First-principles data

| compound | symmetry | system | method | remark | result |
|---|---|---|---|---|---|
| MoSeS | P3̄m1 | F_S, at the chemical potential limit most favorable to the defect | r2SCAN+rVV10 with HSE06 band edges | - | formation energy at the VBM for charge state +1 0.90 eV; formation energy at the VBM for charge state 0 1.48 eV; formation energy at the VBM for charge state -1 2.81 eV |
| Sn₄AgIr₃Ca₂ | P4̄m2 | - | r²SCAN | - | 5p orbital population per Sn atom (occupied states) 2.9; E_F-referenced center of mass of the occupied Sn 5p partial DOS -3.41 eV |
| C₈H₂Cl₄O₄ | C2/m | at 3 GPa | evGW0@r2SCAN | - | theoretical E_g (direct) 5.793 eV |
| MoKCs₂Cl₆ | Fm3̄m | - | r2SCAN+U+rVV10 | - | 3p orbital population per Cl atom (occupied states) 5.6; occupied Cl 3p band center relative to the valence band maximum -2.04 eV |
| Cu2HgSiS4 | I-42m | electrons | r2SCAN + SOC | The undoped crystal's own electrons and holes change the coefficient by 10 μV/K or more up to 10¹⁸ per cm³ at 900 K, and the second set's often at heavier doping and lower temperature too. Those values hang on the gap, and on giving electrons and holes the same relaxation time. r2SCAN usually makes a gap too narrow. HSE06 gives these bands a gap of 1.56 eV | thermopower at 600 K for a doping level of 1e+18 cm⁻³ -384 μV K⁻¹; thermopower at 600 K for a doping level of 1e+19 cm⁻³ -202 μV K⁻¹; thermopower at 600 K for a doping level of 1e+20 cm⁻³ -99 μV K⁻¹ |
| non-crystalline Se-Ge-S (38 at.% Ge and 8 at.% S, balance Se) | - | - | r2SCAN+rVV10 | a learned potential made the glass | material density 4.25 g/cc |
| LaTlS₂ | R3̄m | - | DD-RSH-CAM with spin-orbit coupling | - | theoretical minimum direct energy gap less the fundamental gap with the dielectric-dependent range-separated hybrid DD-RSH-CAM 0.49 eV |
| AlInN₂ (100) [Pmc2₁] [wurtzite (11-20)] on top of CsAu (110) [Pm3̄m] | - | - | r2SCAN+rVV10 with HSE06 band edges | - | valence band offset (AlInN₂ relative to CsAu) -1.24 eV; conduction band offset (AlInN₂ relative to CsAu) 0.205 eV |